Computed values

Q: What does RPBE give for fcc Ni?
A: The unit cell volume (4 atoms) is 44.84 Å³.

Task: estimate the SevenNet-l3i5 (machine-learned potential) result for W2MoGe2Si4 [Imm2].
Answer: unit cell volume (Z = 2) 256.7 Å³ and volume per atom 14.26 Å³

Q: What does r2SCAN give for cubic GdTa₃H₈ [Pm3̄m, no. 221]?
A: The unit cell volume is 102.0 Å³ and the number of atoms in the cell is 12.

Q: What does PBEsol give for trigonal Li₂NbF₆ [P3̄1m, no. 162]?
A: The unit cell volume is 97.16 Å³, the number of formula units Z is 1 and the volume per atom is 10.80 Å³.

Q: What does PBEsol give for orthorhombic Mg₂Cd₂SeTe₃ [Amm2, no. 38]?
A: The unit cell volume is 512.6 Å³ and the number of atoms in the cell is 16.

Task: estimate the HSE06 result for cubic Rb₂RhInH₆ [Fm3̄m, no. 225].
Answer: unit cell volume 602.4 Å³, number of formula units Z 4 and volume per atom 15.06 Å³

Task: estimate the r2SCAN result for monoclinic V₅Cr₅Ge₆ [Cm, no. 8].
Answer: unit cell volume (32 atoms) 454.4 Å³

Task: estimate the OFR2 result for cubic Ta₃Ru [Pm3̄n, no. 223].
Answer: unit cell volume (Z = 2) 133.9 Å³